Calculated properties

According to DFT (r2SCAN), AlCm3S6 (Cmc21) has an energy above hull of 0.0 meV/atom, a cohesive energy of 5.30 eV/atom, a density of 6.63 g/cm³, a net moment of 0.00 μB per formula unit and a formation energy with spin-orbit coupling of -2.014 eV/atom.
At the DFT (r2SCAN) level, Ca3GaN3 (Cmce) shows an energy above hull of 61 meV/atom, a cohesive energy of 4.25 eV/atom and a density of 3.78 g/cm³.
At the r2SCAN+rVV10 level, RbTlS4 (P1) shows an energy above hull of 33 meV/atom, a cohesive energy of 3.09 eV/atom, a density of 4.07 g/cm³ and a formation energy with spin-orbit coupling of -0.490 eV/atom.
At the DFT (r2SCAN) level, KSrNpO4 (I4mm) shows an energy above hull of 47 meV/atom, a cohesive energy of 5.60 eV/atom, a density of 5.86 g/cm³ and a formation energy with spin-orbit coupling of -3.000 eV/atom.